1. NiTi2S4 [#227]: PBEsol, quasi-harmonic to first order, at constant pressure, with the electrons' part, if any isobaric heat capacity Cp at room temperature (PBEsol) 158.2 J/(mol K)
2. YbTe [Fm-3m]: PBEsol, quasi-harmonic to first order, at constant pressure, with the electrons' part, if any isobaric heat capacity Cp at room temperature (PBEsol) 51.0 J/(mol K)
3. Nd4Cu3Sb4As4 [#111]: PBEsol, quasi-harmonic to first order, at constant pressure, with the electrons' part, if any isobaric heat capacity Cp at room temperature (PBEsol) 372 J/(mol K)
4. Th2OsGe2 [C2/m]: PBEsol, quasi-harmonic to first order, at constant pressure isobaric heat capacity Cp at room temperature (PBEsol) 124.5 J/(mol K)
5. Sr2AuAs [#225]: PBEsol, quasi-harmonic to first order, at constant pressure, with the electrons' part, if any isobaric heat capacity Cp at room temperature (PBEsol) 100.4 J/(mol K)
6. NaSnAs [#186]: PBEsol, quasi-harmonic to first order, at constant pressure isobaric heat capacity Cp at room temperature (PBEsol) 73.5 J/(mol K)
7. BaTaNbO6 [#143]: PBEsol, quasi-harmonic to first order, at constant pressure, with the electrons' part, if any isobaric heat capacity Cp at room temperature (PBEsol) 172.8 J/(mol K)
8. NaB3O5 [Cc]: PBEsol, quasi-harmonic to first order, at constant pressure isobaric heat capacity Cp at room temperature (PBEsol) 124.2 J/(mol K) [expt.: Na2B6O10 (phase not stated): heat capacity 243.51 J/(mol K) (single crystal, 298.15 K, drop calorimetry)]
9. Li2LuYO4 [#11]: PBEsol, quasi-harmonic to first order, at constant pressure, with the electrons' part, if any isobaric heat capacity Cp at room temperature (PBEsol) 160.0 J/(mol K)
10. CaSeO2 [#1]: PBEsol, quasi-harmonic to first order, at constant pressure isobaric heat capacity Cp at room temperature (PBEsol) 82.8 J/(mol K)
11. Ba2AuBi [#225]: PBEsol, quasi-harmonic to first order, at constant pressure, with the electrons' part, if any isobaric heat capacity Cp at room temperature (PBEsol) 103.2 J/(mol K)
12. Y2AgAu2 [#139]: PBEsol, quasi-harmonic to first order, at constant pressure, with the electrons' part, if any isobaric heat capacity Cp at room temperature (PBEsol) 127.0 J/(mol K)